First-principles data

Within r2SCAN+D3(BJ), ScBiSb₂Se₂Te₄ (Pm) ((010) biaxial strain, ε = +1.5%) is found to have a longest distance from Bi to its first shell of neighbours of 3.269 Å and a strain normal to the (010) plane of -0.569 %.